Simulation summary

When Ba6RhAgAu (P-31c, trigonal) is calculated with r2SCAN, the worst-axis ρ_0λ is 46.5 ×10⁻¹⁶ Ω m².